AsTeSe in C2/m | HSE06 + spin-orbit coupling | number density of carriers of each sign without doping at 300 K 6.4e+14 per cm³ | number density of carriers of each sign without doping at 600 K 2e+17 per cm³ | number density of carriers of each sign without doping at 900 K 2.5e+18 per cm³
gypsum (CaSO4·2H2O) | r2SCAN and r2SCAN+rVV10 | electronic contribution to the dielectric constant 2.41 | ε0 − ε∞ 4.12 | n 1.55 | birefringence δ 0.016 | sub-bandgap reflectance 0.047 | electronic polarisability 9.13 Å³ per formula unit; vs observed: refractive index = 1.525 (visible light), size of the birefringence = 0.009 (gypsum, single crystal, at 589 nm)